DFT results

Formula & Space group & System & Theory & Result \\
\hline
tetragonal Hf2TiAg & P4/mmm & - & PBEsol+DMFT & largest screened d-shell local moment in the paramagnetic phase 0.111 μB; maximum short-time (τ = 0) d-shell moment 1.622 μB; quasiparticle mass enhancement 1/Z 1.048 \\
cubic BaSrCaFeO6 & F-43m & - & PBEsol+DMFT & largest screened d-shell local moment in the paramagnetic phase 2.647 μB; maximum short-time (τ = 0) d-shell moment 2.956 μB \\
CrFe2Pd2 & I4/mmm & - & PBEsol+DMFT & largest screened d-shell local moment in the paramagnetic phase 2.736 μB; maximum short-time (τ = 0) d-shell moment 3.313 μB \\
tetragonal Ru2ZnO6 & P42/mnm & - & PBEsol+DMFT & largest screened d-shell local moment in the paramagnetic phase 0.603 μB; maximum short-time (τ = 0) d-shell moment 1.787 μB; quasiparticle mass enhancement 1/Z 1.508 \\
W2IrRh & - & (110) film, about 8 Å thick, with Co for the outermost Rh & PBEsol+DMFT & largest screened d-shell local moment in the paramagnetic phase 0.404 μB; maximum short-time (τ = 0) d-shell moment 1.523 μB; quasiparticle mass enhancement 1/Z 1.192 \\
D022 VPd3 & - & - & PBEsol+DMFT & largest screened d-shell local moment in the paramagnetic phase 1.063 μB; maximum short-time (τ = 0) d-shell moment 2.211 μB; quasiparticle mass enhancement 1/Z 1.817 \\
tetragonal ZrPd2In & P4/mmm & - & PBEsol+DMFT & largest screened d-shell local moment in the paramagnetic phase 0.027 μB; maximum short-time (τ = 0) d-shell moment 0.768 μB; quasiparticle mass enhancement 1/Z 1.012 \\
Mg2MoInO6 & R3 & +2% biaxial strain in the (0001) plane, other dimensions held & PBEsol+DMFT & largest screened d-shell local moment in the paramagnetic phase 0.833 μB; maximum short-time (τ = 0) d-shell moment 1.635 μB \\
hexagonal Y3NiIn3Sn2 & P-62m & - & PBEsol+DMFT & largest screened d-shell local moment in the paramagnetic phase 0.119 μB; maximum short-time (τ = 0) d-shell moment 0.985 μB; quasiparticle mass enhancement 1/Z 1.120 \\
tetragonal Ti2Ag & I4/mmm & - & PBEsol+DMFT & largest screened d-shell local moment in the paramagnetic phase 0.089 μB; maximum short-time (τ = 0) d-shell moment 1.680 μB; quasiparticle mass enhancement 1/Z 1.178 \\
monoclinic Sr3RuO6 & C2/m & [100] axis strained uniaxially by -0.5% & PBEsol+DMFT & largest screened d-shell local moment in the paramagnetic phase 1.448 μB; maximum short-time (τ = 0) d-shell moment 2.106 μB \\
A15 V3Au & Pm-3n & -0.75% biaxial strain parallel to (111) & PBEsol+DMFT & largest screened d-shell local moment in the paramagnetic phase 0.522 μB; maximum short-time (τ = 0) d-shell moment 1.990 μB; quasiparticle mass enhancement 1/Z 1.516 \\
trigonal CrCdInF6 & P312 & - & PBEsol+DMFT & largest screened d-shell local moment in the paramagnetic phase 2.935 μB; maximum short-time (τ = 0) d-shell moment 3.018 μB \\
VRh2Ga & I4/mmm & - & PBEsol+DMFT & largest screened d-shell local moment in the paramagnetic phase 0.567 μB; maximum short-time (τ = 0) d-shell moment 1.871 μB \\
rhombohedral Pd2Se3 & R-3m & - & PBEsol+DMFT & largest screened d-shell local moment in the paramagnetic phase 0.025 μB; maximum short-time (τ = 0) d-shell moment 0.957 μB; quasiparticle mass enhancement 1/Z 1.032 \\
tetragonal Nb2Ru & I4/mmm & - & PBEsol+DMFT & largest screened d-shell local moment in the paramagnetic phase 0.142 μB; maximum short-time (τ = 0) d-shell moment 1.728 μB; quasiparticle mass enhancement 1/Z 1.151 \\